Task: estimate the r²SCAN result for Au2AgNiIn2 [C2] (+3% biaxial strain in the (010) plane, other dimensions held).
Answer: density of states within about 0.2 eV of the Fermi level 0.420 states/eV per atom, energy relative to the unstrained cell 19.54 meV/atom and mean in-plane stress, positive in tension 5.195 GPa

Task: estimate the HSE06+D3(BJ) result for TaPt2SSe5 [P3m1] (+1.6% biaxial strain in the (0001) plane, other dimensions held).
Answer: density of states within about 0.2 eV of the Fermi level 0.228 states/eV per atom, energy relative to the unstrained cell 7.353 meV/atom and mean in-plane stress, positive in tension 3.614 GPa

Q: What does r²SCAN give for Zr2NbMn2 [Immm]?
A: The density of states within about 0.2 eV of the Fermi level is 0.793 states/eV per atom, the shear modulus (Hill average) is 53.40 GPa, the Young's modulus (Hill average) is 143.8 GPa, the Poisson's ratio (Hill average) is 0.346, the longitudinal speed of sound in a polycrystal is 5.530 km/s and the transverse speed of sound in a polycrystal is 2.681 km/s.

Q: What does r²SCAN give for a thin (100)-oriented layer of CuAl8 (around 8 Å thick, {110} surface in the parent cubic setting, substitutional Ti on the outermost Al sites)?
A: The density of states within about 0.2 eV of the Fermi level is 0.745 states/eV per atom.